Calculated properties

crystal, symmetry, case, functional, result
tetragonal EuRu₂GeAs, I4mm, -, r²SCAN, "band centre from the Fermi level (filled shells, As 4p) -4.39 eV"
orthorhombic La₃AlS₆, Cmc2₁, T = 600 K, r2SCAN+rVV10, lattice thermal conductivity 1.7 W/(m K); isotopically pure lattice thermal conductivity 1.7 W/(m K); lattice thermal conductivity in 100 nm grains 1.2 W/(m K); lattice thermal diffusivity 1.1 mm²/s; isochoric heat capacity 1.56 MJ/(m³ K); heat capacity weighted anharmonic linewidth percent of frequency 3.3
trigonal SrMg₂F₆, P-31m, -, r²SCAN, static permittivity 6
orthorhombic Mo₂Mn₄Ga₃C₃, Cmcm, -, r²SCAN, energy of formation -0.1 eV/atom